Simulation summary

Task: estimate the EAM (force field) result for the tetragonal Au₄Pt(101) surface (I4/m) (3.4-Å-thick slab).
Answer: surface formation energy 0.8 J/m²

Task: estimate the DFT-r2SCAN result for trigonal Ga₃Ca₂Ge (P3m1).
Answer: principal plasma energy ratio ħω_p,mid/ħω_p,max 1, total solar absorptance of a smooth, flat surface 53 %, daylight transmittance at a film thickness of 200 nm 0.00 %, plasmonic quality factor −ε_1/ε_2 at 555 nm 0.00, power reflection coefficient at 555 nm 42 % and 555 nm reflectivity contrast between light polarizations 21 points

Q: What does r2SCAN with HSE06 band edges give for a phosphorus-on-sulfur substitution in triclinic Sc₂S₃ (P1̄) (2i site at (0.01, 0.71, 0.88), under the growth conditions most favorable for the defect)?
A: The E_f(q = +1, E_F = E_VBM) is 1.29 eV, the E_f(q = 0, E_F = E_VBM) is 1.76 eV and the E_f(q = -1, E_F = E_VBM) is 2.42 eV.

Q: What does DFT-r2SCAN give for Ca5Cu3 (P4/mmm)?
A: The plasma frequency is 4.55 eV, the square root of the mean-square Fermi velocity is 5.13 ×10⁵ m/s, the product of electrical resistivity ρ and carrier mean free path λ is 13.7 ×10⁻¹⁶ Ω m², the lowest plasma frequency ω_p is 4.49 eV, the plasma frequency along the direction where it is highest is 4.67 eV and the ρλ along the most favorable axis is 13.0 ×10⁻¹⁶ Ω m².